DFT results

| formula | symmetry | functional | result |
|---|---|---|---|
| Sc2TeSe | No. 166 | DFT-r2SCAN | cell volume (hexagonal axes) 274.2 Å³; number of atoms in the cell 12; volume per atom 22.85 Å³ |
| CuAu-ordered Ga2PAs | P-4m2 | DFT-PBEsol | cell volume 85.34 Å³; number of formula units Z 1; volume per atom 21.33 Å³ |
| Sr2Mg3ZnP4 | No. 12 | LAK | cell volume 910.8 Å³; number of formula units Z 4 |
| AgZnIn | No. 216 | DFT-PBEsol | cell volume (Z = 4) 247.0 Å³; volume per atom 20.58 Å³ |
| Ra2PbTeO6 | No. 225 | DFT-PBEsol | cell volume 660.8 Å³; number of atoms in the cell 40 |
| Hg2Zn3S4Se | No. 119 | DFT-PBEsol | cell volume 441.5 Å³; number of formula units Z 2 |
| HgSe | No. 86 | r2SCAN+rVV10 | cell volume 478.2 Å³; number of formula units Z 8; volume per atom 29.89 Å³ |
| orthorhombic K3SbS4 | - | r2SCAN+rVV10 | cell volume (32 atoms) 908.2 Å³ |
| V6CuNi | No. 200 | DFT-HSE06 | cell volume (8 atoms) 99.89 Å³; volume per atom 12.49 Å³ |
| YCoGe2 | No. 63 | MACE-MPA-0 (machine-learned potential) | cell volume (16 atoms) 286.9 Å³ |
| AlW4 | I4/m | DFT-r2SCAN | cell volume 156.5 Å³; number of formula units Z 2 |
| CrB11S12O54 | No. 1 | r2SCAN+rVV10 | cell volume 833.0 Å³; number of formula units Z 1 |
| C6H4B2Cl6N2Se | No. 15 | r2SCAN+rVV10 | cell volume 1322 Å³; number of atoms in the cell 84 |
| SbSeCl | No. 12 | HSE06+D3(BJ) | cell volume (12 atoms) 309.4 Å³; volume per atom 25.78 Å³ |
| Ac3N2 | No. 166 | DFT-r2SCAN | cell volume (hexagonal axes) 394.3 Å³; number of atoms in the cell 15; volume per atom 26.29 Å³ |
| Cs2CaCl4 | I4/mmm | DFT (LDA) | cell volume (14 atoms) 452.3 Å³ |
| Tl4ZrS4 | No. 14 | r2SCAN+rVV10 | cell volume (36 atoms) 1036 Å³; volume per atom 28.78 Å³ |
| ThCr2Si2-type BaCu2S2 | - | DFT-r2SCAN | cell volume 191.0 Å³; number of formula units Z 2; volume per atom 19.10 Å³ |
| Mg2Ni3Sn | No. 194 | DFT-r2SCAN | cell volume (Z = 2) 178.2 Å³ |
| MgZn2S2Se | No. 156 | vdW-DF-C09 | cell volume (6 atoms) 131.9 Å³ |
| NbTa2Si6 | No. 21 | SevenNet-l3i5 (machine-learned potential) | cell volume (18 atoms) 264.9 Å³ |
| Sn2Bi2SeTe4 | No. 8 | PET-MAD-S 1.6 (machine-learned potential) | cell volume 622.3 Å³; number of atoms in the cell 18; volume per atom 34.57 Å³ |
| PdBe4B | R3m | DFT-r2SCAN | cell volume (hexagonal axes) 152.3 Å³; number of atoms in the cell 18 |
| Ta2Pt2S6TeSe | Cm | r2SCAN+D3(BJ) | cell volume (24 atoms) 488.4 Å³; volume per atom 20.35 Å³ |
| Sc2InAl2N5 | No. 107 | DFT-HSE06 | cell volume 209.9 Å³; number of atoms in the cell 20; volume per atom 10.50 Å³ |
| ZrPbSiO6 | No. 3 | DFT-PBEsol | cell volume 188.7 Å³; number of atoms in the cell 9 |
| AlB3P2As2 | No. 35 | PET-MAD-S 1.6 (machine-learned potential) | cell volume (Z = 2) 237.2 Å³ |
| Ta12RhAuSb2 | No. 25 | SevenNet-l3i5 (machine-learned potential) | cell volume 291.9 Å³; number of formula units Z 1 |
| C5H8O3S2 | P21/c | PET-MAD-S 1.6+D3(BJ) (machine-learned potential) | cell volume 799.1 Å³; number of formula units Z 4 |
| LiGeP | No. 160 | DFT-r2SCAN | cell volume (hexagonal axes, 9 atoms) 207.8 Å³ |
| AgPt3Cu2Al10 | Amm2 | DFT-PBEsol | cell volume 473.9 Å³; number of formula units Z 2 |
| LaLi5F8 | No. 119 | SevenNet-l3i5 (machine-learned potential) | cell volume (28 atoms) 319.6 Å³ |